r2SCAN+U predicts that the (100) face of MnSnGeO₆ (P4₂nm) (terminated by 2 O over O) has a moment within spheres of topmost atoms (Mn) of 2.55 μB.
r2SCAN+rVV10 predicts that Rb₂Ag₂MgBr₆ (C2/m) has a field gradient Vzz (Rb) of -1.19 ×10²¹ V/m², a field gradient's asymmetry (Rb) of 0.06, a quadrupole coupling size (Rb) of 3.83 MHz, a highest NQR line (Rb) of 1.92 MHz, a field gradient Vzz (Ag) of 13.0 ×10²¹ V/m² and a field gradient's asymmetry (Ag) of 0.44.